DFT results

tetragonal Cs<sub>2</sub>N<sub>3</sub>Br in P4/mbm, tetragonal by DFT-PBEsol → lowest optical phonon at the zone centre (negative if imaginary) 40.50 cm⁻¹, mean electronic relative permittivity 2.941, long-wavelength refractive index (mean over directions) 1.715, birefringence (extraordinary less ordinary index) -0.109
trigonal ordered Na<sub>0.5</sub>Li<sub>0.5</sub>BeSb in P-3m1, trigonal, ε_[11-20] = +1.2%, uniaxial by DFT-PBEsol → lowest optical phonon at the zone centre (negative if imaginary) 49.99 cm⁻¹